Simulation summary

## neodymium protactinium oxide (NdPa2O6) [P-3m1]
DFT (r2SCAN) results
cell volume V: 124.0 Å³
number of atoms in the cell: 9
volume per atom: 13.78 Å³

## L12 Pd3Au
PW91 results
unit cell volume: 64.04 Å³
number of atoms in the cell: 4
volume per atom: 16.01 Å³

## cesium sodium hafnium telluride (Cs2Na2HfTe4) [C222]
PET-OMat-S (machine-learned potential) results
unit-cell volume: 824.9 Å³
number of formula units Z: 2

## hafnium nickel germanide (Hf4NiGe) [I422]
PET-OMat-S (machine-learned potential) results
cell volume V: 226.3 Å³
number of formula units Z: 2

## hafnium zirconium niobium nitride (HfZr2NbN4) [Cmmm]
PET-MAD-S 1.6 (machine-learned potential) results
cell volume V: 187.5 Å³
number of formula units Z: 2

## gallium indium nitride (GaIn4N5) [I-4m2]
DFT (r2SCAN) results
cell volume V: 293.7 Å³
number of atoms in the cell: 20

## hcp Al [P63/mmc]
r2SCAN-L results
unit-cell volume: 31.46 Å³
number of atoms in the cell: 2

## MgNaBN2 [I-4m2]
DFT (r2SCAN) results
cell volume (Z = 2): 124.2 Å³

## barium titanium tin oxide (Ba2TiSnO6) [P4/mmm]
PBEsol+U results
unit cell volume (10 atoms): 135.6 Å³
volume per atom: 13.56 Å³

## NbGe6 [P3]
DFT (r2SCAN) results
conventional cell volume: 1656 Å³
number of formula units Z: 11
volume per atom: 21.51 Å³

## cadmium rhodium sulfide (CdRh2S4) [Fd-3m]
DFT (r2SCAN) results
unit-cell volume: 1061 Å³
number of atoms in the cell: 56

## Cd3ZnSe4 [I-42m]
MACE-MPA-0 (machine-learned potential) results
unit-cell volume: 455.3 Å³
number of formula units Z: 2